tetragonal intermetallic ZnTiTa (P4/nmm) | PBEsol | density of states within about 0.2 eV of the Fermi level 0.748 states/eV per atom | shear modulus (Hill average) 52.97 GPa | Young's modulus (Hill average) 140.5 GPa | elastic constant C11 188.6 GPa | elastic constant C12 119.2 GPa | elastic constant C13 104.0 GPa
CaGa2Bi2 (P63/mmc) | HSE06 | density of states within about 0.2 eV of the Fermi level 0.029 states/eV per atom | shear modulus (Hill average) 25.39 GPa | Young's modulus (Hill average) 63.05 GPa | elastic constant C11 78.68 GPa | elastic constant C12 25.75 GPa | elastic constant C13 22.76 GPa